DFT results

Crystal	Space group	Case	Functional	Result
gadolinium chromium ruthenium oxide GdCrRuO6	No. 9	-	r2SCAN+U shifted to the HSE06 gap	calculated absorption edge offset above Eg 0.04 eV; photon energy at which the direct absorption coefficient reaches 10 μm⁻¹ 2.38 eV; direct contribution to the absorption coefficient at 589 nm 0.00 per μm; ideal solar cell efficiency η (thickness L = 0.5 μm, direct absorption) 17.5 %
InB4PSb4	I-4	-	PET-MAD-S 1.6 (machine-learned potential)	formation enthalpy 0.29 eV atom⁻¹
intermetallic Au3AgZn4	No. 166	P = 20 GPa	HSE06 hybrid DFT	mean density of states in a window of roughly ±0.2 eV centred on EF 0.205 states/eV per atom
(110) ordered W0.4Mo0.6 surface	No. 139	8.9 Å thick film	DFT (PBEsol)	mean density of states in a window of roughly ±0.2 eV centred on EF 0.817 states/eV per atom
calcium cobalt rhodium boride CaCoRhB2	No. 119	-	r2SCAN meta-GGA	interband contribution to ε2 at 3 eV 7.5; interband contribution to ε2 at 5 eV 6.7
orthorhombic GeSe (001)/cubic GaSb (110) stack	-	-	r2SCAN+rVV10	work of separation 0.39 J m⁻²; shortest nearest-neighbor distance across the interface 2.49 Å; interface dipole 0.17 eV
AcFH2	No. 194	-	r2SCAN + SOC	hole-band spin splitting 0.00 meV; spin-splitting parameter α of the valence band 0.00 eV Å; conduction band spin-splitting energy 0.00 meV; conduction-band spin-splitting coefficient α 0.00 eV Å
La3Cu3Bi4	I-43d	neutral Bi vacancy, Bi-rich	r2SCAN+rVV10	E_f (unrelaxed) 3.45 eV